Sn(PF6)F (space group P1) by r2SCAN+rVV10 -> shear modulus 15.5 GPa, Young's modulus 38.8 GPa, lateral contraction ratio ν 0.25, crystal density 4.23 g/cm3, bulk modulus 23.3 GPa, universal anisotropy index (5G_V/GR + KV/KR − 6) 1.3
InGaNAs (space group Cm), neutral Ga-on-In antisite (next to 1 As and 3 N), 32-atom cell by HSE06 hybrid DFT -> density of states within about 0.4 eV of the Fermi energy 0.080 states/eV per atom
Cu3Ir4O12 (space group Im-3) by r2SCAN+U -> CIE 1976 lightness 55, CIE a* -9, b* value -5, C* 10
Mn2VO6 (space group P42/mnm) by r2SCAN+U -> shear modulus 127 GPa, Young's modulus 324 GPa, lateral contraction ratio ν 0.27, crystal density 4.99 g/cm3, bulk modulus 235 GPa, universal anisotropy index (5G_V/GR + KV/KR − 6) 1.6
Sr3IrAg (space group C2/m) by r2SCAN meta-GGA -> net spin moment 0.04 Bohr magnetons per atom
Pb3In2O6 (space group I4/mmm) by DFT (PBEsol) -> harmonic mean of the directional hole effective masses 1.184 mₑ, median of the energy distribution of optical transitions 4.455 eV
Ag2HgSiTe3Se (space group Cm), electrons by r2SCAN + spin-orbit coupling (remark: The undoped crystal's own electrons and holes change the coefficient by 10 μV/K or more up to 10¹⁸ per cm³ at 600 K and up to 10¹⁹ at 900 K, and the second set's often at heavier doping and lower temperature too. Those values hang on the gap, and on giving electrons and holes the same relaxation time. r2SCAN usually makes a gap too narrow. HSE06 gives these bands a gap of 0.83 eV) -> peak thermoelectric power factor per relaxation time at 300 K 7.4 ×10¹⁰ W/(m K² s), peak thermoelectric power factor per relaxation time at 600 K 24 ×10¹⁰ W/(m K² s), peak thermoelectric power factor per relaxation time at 900 K 41 ×10¹⁰ W/(m K² s)
Pd8In2S (space group P4/mmm) by r2SCAN meta-GGA -> bulk modulus K 158 GPa
RbKAuBi (space group Pnma) by HSE06 hybrid DFT -> computed band gap Eg 1.56 eV
MgAl2O4(100) (Fd-3m) grown on ZnCr2O4(100) (Fd-3m) by r2SCAN+rVV10 -> shortest nearest-neighbor distance across the interface 1.90 Å
cubic Zn2Ti3O8 by r2SCAN meta-GGA -> εs 22.8
Ti2FeRh (space group Fm-3m) by r2SCAN meta-GGA -> Js 0.17 T, spin polarisation at the Fermi level 44 %
MgMnVS4 (space group Imm2), at 300 K by r2SCAN meta-GGA -> cubic anharmonicity of the forces at classical thermal amplitudes as a percentage of the harmonic term 20, percent 4-phonon contribution to τ⁻¹ of heat-carrying phonons 5, percentage of lattice thermal conductivity from wave-like tunnelling 6
BaAg4Sb2 (space group R-3m), on the lattice of SrAg4Sb2 by HSE06 hybrid DFT -> density of states within about 0.2 eV of the Fermi energy 0.101 states/eV per atom
F-43m CuCl(100) on C2/c BiVO4(010) by r2SCAN+rVV10 with HSE06 band edges -> valence band lineup (CuCl measured from BiVO4) 1.78 eV, conduction band lineup (CuCl measured from BiVO4) 1.01 eV
TiNi2Si2 (space group I4/mmm) by HSE06 hybrid DFT -> computed band gap Eg 0.00 eV
Cu2MgSiSe2S2 (space group Fmm2), V_Se by DD-RSH-CAM -> (2+/0) level relative to the valence band maximum 0.55 eV, (2+/0) level's depth below the conduction band minimum 2.45 eV
NaRaH3 (space group Imma) by r2SCAN meta-GGA -> volume 16.5 A^3/atom
C5H9N3S (space group P-1) by r2SCAN+rVV10 -> bulk/shear modulus ratio 2.66, P-wave velocity VP 3.89 km/s, transverse acoustic velocity 1.95 km/s, average speed of sound 2.18 km/s, T_Debye 304 K, minimum lattice thermal conductivity 0.95 W/m·K
Ba3Cu2Au4 (space group C2/m) by r2SCAN meta-GGA -> imaginary part of the interband dielectric function at 0.5 eV 26, imaginary part of the interband dielectric function at 0.75 eV 26, imaginary part of the interband dielectric function at 1 eV 12, imaginary part of the interband dielectric function at 1.25 eV 11, imaginary part of the interband dielectric function at 1.5 eV 14, imaginary part of the interband dielectric function at 2 eV 12
BaNi2Si (space group Pmmn), dilute B_Si by r2SCAN meta-GGA (remark: with a chemical potential of -1.82 eV for the replaced atom) -> solution energy relative to the elemental solute 0.06 eV
LiBa4CuC2O10 (space group I-42m), +1.5% uniaxial strain along [100], other dimensions held by DFT (PBEsol) -> lowest q = 0 optical phonon frequency ν_opt (minus sign if imaginary) 54.64 cm^-1
Ir2CuAl4 (space group R-3m) by SevenNet-0 (machine-learned potential) -> volume 15.2 A^3/atom
TaNb5W2 (space group I4/mmm) by r2SCAN meta-GGA -> ωp 7.54 eV, rms electron group velocity at EF 5.95 ×10⁵ m/s, ρλ 5.63 ×10⁻¹⁶ Ω m², lowest free-carrier plasma energy 6.88 eV, largest principal plasma frequency 7.85 eV, resistivity × MFP along the best axis 5.12 ×10⁻¹⁶ Ω m²